Task: estimate the DFT-r2SCAN result for BeCdHgTe3 (Cm).
Answer: cell volume V 366.5 Å³, number of formula units Z 2 and volume per atom 30.54 Å³

Task: estimate the MACE-MPA-0 (machine-learned potential) result for MgGa₂SiO₆ (R3).
Answer: cell volume V (hexagonal axes) 283.7 Å³ and number of formula units Z 3